In experiments on HfB (phase not stated), the formation enthalpy is -47 kcal/mol, or -1.02 eV/atom (298 K). WC gives rock-salt hafnium monoboride an E_f of -0.50 eV per atom.

DFT-r2SCAN gives Al2 Ga1 (space group R-3m) an E_f of 0.03 eV per atom.

DFT-PBEsol gives Ba2 O12 Tl2 W3 (space group P1) an E_f of -2.25 eV per atom.

DFT-r2SCAN gives NaSnCl3 (sodium tin trichloride) (space group R3c) an E_f of -1.52 eV per atom.

DFT-PBE predicts that PrCuTe2 (space group P21/c) has an E_f of -0.92 eV per atom.

DFT-PBEsol gives Ga4PAsBiSb (space group Cm) (1 + 1 superlattice) an E_f of -0.12 eV per atom.

r2SCAN+rVV10 predicts that Cs1 O1 Rb1 (space group C2/m) has an E_f of -1.13 eV per atom.

Experiment gives ZnSe (F-43m) a formation enthalpy of -163 kJ/mol. r2SCAN+rVV10 gives zinc-blende ZnSe an E_f of -0.83 eV per atom.